{"compound": "Zn2NF", "space_group": "I-42d", "method": "r2SCAN+rVV10", "cell volume (Z = 4) [Å³]": 207.8}